Simulation summary

Formula; Functional; Result
bilayer InSb2Se4Br; r2SCAN+rVV10; "reversible work of separation per unit interface area 0.358 J/m²; shear-mode force constant per unit area 16.5 GPa/nm; spacing between the closest atomic planes of the two layers 1.76 Å"
I-42d CdSiAs2(110) on Fm-3m YN(100); r2SCAN+rVV10; "work of separation (WoS) 0.87 J/m²; minimum atom–atom distance between film and substrate 1.74 Å; interfacial dipole energy 1.98 eV"